First-principles data

Crystal, Symmetry, Theory, Result
RbCsI₂S₆, Pm, GGA-PBEsol, unit cell volume 298.2 Å³; number of formula units Z 1
TmCoSi, Pnma, r²SCAN, unit cell volume 192.2 Å³; number of formula units Z 4
face-centered cubic gold, -, CHGNet 0.3.0 (machine-learned potential), unit cell volume (4 atoms) 72.60 Å³
AlCu5, P2/m, EAM (force field), unit cell volume 75.87 Å³; number of atoms in the cell 6